First-principles data

- B2 YZn in Pm-3m: DFT-r2SCAN interband contribution to ε_2 at 0.5 eV 8.1, interband contribution to ε_2 at 0.75 eV 7.7, interband contribution to ε_2 at 1 eV 11, interband contribution to ε_2 at 1.25 eV 17, interband contribution to ε_2 at 1.5 eV 19, interband contribution to ε_2 at 2 eV 18
- cubic Ca3Mg in Pm-3m: DFT-r2SCAN interband contribution to ε_2 at 3 eV 2.4, interband contribution to ε_2 at 5 eV 3.6
- orthorhombic LaIrAuAl5 in Imm2: DFT-r2SCAN interband contribution to ε_2 at 3 eV 13, interband contribution to ε_2 at 5 eV 8.4
- In2SnBi3 in P21/m: r²SCAN+rVV10 interband contribution to ε_2 at 0.5 eV 200, interband contribution to ε_2 at 0.75 eV 113, interband contribution to ε_2 at 1 eV 79, interband contribution to ε_2 at 1.25 eV 62, interband contribution to ε_2 at 1.5 eV 43, interband contribution to ε_2 at 2 eV 21
- trigonal LiTbCu2P2 in P-3m1: DFT-r2SCAN interband contribution to ε_2 at 0.5 eV 2.2, interband contribution to ε_2 at 0.75 eV 8.4, interband contribution to ε_2 at 1 eV 11, interband contribution to ε_2 at 1.25 eV 16, interband contribution to ε_2 at 1.5 eV 16, interband contribution to ε_2 at 2 eV 15
- hexagonal Sc2Co3Ru in P63/mmc: DFT-r2SCAN interband contribution to ε_2 at 0.5 eV 59, interband contribution to ε_2 at 0.75 eV 71, interband contribution to ε_2 at 1 eV 51, interband contribution to ε_2 at 1.25 eV 40, interband contribution to ε_2 at 1.5 eV 34, interband contribution to ε_2 at 2 eV 25
- orthorhombic Tb3Ag3Ga8 in Immm: DFT-r2SCAN interband contribution to ε_2 at 3 eV 21, interband contribution to ε_2 at 5 eV 6.5
- PdGa5 in P21/m: DFT-r2SCAN interband contribution to ε_2 at 3 eV 18, interband contribution to ε_2 at 5 eV 5.9